{"formula": "ThCr2Si2-type LaIr2Si2", "xc": "GGA-PBEsol", "elastic constant C33 [GPa]": 230.8, "elastic constant C44 [GPa]": 116.6, "ν_H": 0.230, "isotropic aggregate V_P [km s⁻¹]": 5.275, "transverse sound velocity v_t of the polycrystalline aggregate [km s⁻¹]": 3.125, "elastic-constant Debye temperature T_D [K]": 398.9}